Simulation summary

Crystal  Symmetry  Theory  Real dielectric function ε1(633 nm)  Imaginary part of the dielectric function at 633 nm
Mg4Pt2Ag3  C2/m  r2SCAN  -14  6.5
orthorhombic B2Ir2LaRh  Cmmm  r2SCAN  0.90  23